Calculated properties

According to derived from the Boltzmann equation for a metal (on r2SCAN's electron-phonon coupling, with PBEsol's spin-orbit correction), In3Te2 (space group R-3m) has an electron–phonon resistivity ρe-ph at 300 K times mass density of 221.3 μΩ cm g/cm³.